Simulation summary

Ta6Mo (I4/mmm) | EAM (force field) | cell volume (Z = 2) 246.7 Å³ | volume per atom 17.62 Å³
tellurium (Pm-3m) | PBEsol | cell volume 31.29 Å³ | number of atoms in the cell 1
TiMo3CN (Imm2) | r2SCAN | cell volume 145.2 Å³ | number of formula units Z 2 | volume per atom 12.10 Å³
ordered WGe0.5Si0.5 (Fm-3m) | MS2 | cell volume (16 atoms) 230.2 Å³
BaSb5O8 (P4/m) | r2SCAN-L | cell volume 238.3 Å³ | number of formula units Z 1
fluorite-type AuIn2 | r2SCAN+D3(BJ) | cell volume (Z = 4) 278.7 Å³
Sc6Ga2N (Fm-3m) | r2SCAN | cell volume 675.6 Å³ | number of atoms in the cell 36 | volume per atom 18.77 Å³
CsNdTeSe (R3m) | r2SCAN | cell volume (hexagonal axes, 12 atoms) 460.1 Å³ | volume per atom 38.34 Å³
CsInSe2 (Immm) | r2SCAN+rVV10 | cell volume 549.9 Å³ | number of formula units Z 4
PbCdS2 (R-3m) | PBE | cell volume (hexagonal axes, Z = 3) 286.6 Å³
WSeO6 (P4/mmm) | PET-OMat-S (machine-learned potential) | cell volume (Z = 1) 108.4 Å³ | volume per atom 13.55 Å³
Sr3ZrV2O9 (C2) | r2SCAN+U | cell volume (Z = 2) 371.1 Å³